We ran vdW-DF-C09 on a sheet of ZrSeTe (P3m1) (2 layers) and found that its cleavage energy is 0.45 J/m².
When rhombohedral Fe2MgO4 (R3m) is calculated with r²SCAN, the energy of formation is -2.03 eV per atom. As measured, Fe2MgO4 (Fd-3m) has a formation enthalpy of -1427.7 kJ/mol (298 K).
When KTlS2 (I4/mcm) is calculated with HSE06, the volume is 26.8 Å³ per atom.
We ran r²SCAN on orthorhombic InMnY (Pnma) and found that its volume is 23.5 Å³ per atom.
We ran r²SCAN on hexagonal NiFe3Ta2 (P6_3/mmc) and found that its largest atomic moment is 2.29 μB, its magnetisation is 0.00 T, its size of the spin polarisation at Fermi level is 0.0 % and its lead of parallel spins over the best other order is -62 meV per magnetic atom.
When monoclinic Mn2Cd3O5 (C2/m) (start: HSE06) is calculated with spin-polarised G0W0@HSE06 (with PBE+U's spin-orbit coupling added), the band gap by G0W0 from HSE06 with spin-orbit coupling is 1.45 eV, the splitting of the conduction edge between the spins by G0W0 from HSE06 with spin-orbit coupling is 0.00 eV and the margin from the conduction edge up to the lowest empty d level by G0W0 from HSE06 with spin-orbit coupling is 4.65 eV.
We ran r²SCAN on rhombohedral PbCa2I6 (R-3m) (remark: or more) and found that its electron mass in the heaviest direction is 50 mₑ.
When ThFeP2 (P4/nmm) is calculated with r²SCAN, the computed band gap is 0.00 eV.